Computed values

| Formula | Symmetry | Case | Functional | E_CBM − ESS (lowest unoccupied surface state) [eV] | Average surface stress (fxx + fyy)/2 (positive in tension) [N/m] |
|---|---|---|---|---|---|
| Cu2SiSe2S | Cmc21 | (110) surface, ending in SiSeS over Cu | r2SCAN | 0.25 | 0.0 |
| CoAs2O6(0001) | No. 162 | top layer a half-occupied layer of Co, then 3 O | r2SCAN+U | 0.11 | -2.5 |
| CaSiP2(101) | No. 122 | top layer a half-occupied layer of P, then Ca | r2SCAN | 0.75 | 0.0 |
| RbVP2S7(10-1) | No. 5 | top layer P, then S | r2SCAN+rVV10 | 0.22 | 0.0 |
| Sr2Pt3O8(20-25) | No. 166 | top layer Sr, then 4 O | r2SCAN | 1.01 | 0.7 |